Calculated properties

orthorhombic Fe3Co2Rh3 (Cmmm) / r²SCAN / largest atomic moment: 3.28 μB / magnetisation: 1.79 T / size of the spin polarisation at Fermi level: 43 % / lead of parallel spins over the best other order: 184 meV per magnetic atom
hexagonal Tl3MnO4 (P6_3) / r²SCAN+U / largest atomic moment: 1.56 μB / magnetisation: 0.14 T / lead of parallel spins over the best other order: 1 meV per magnetic atom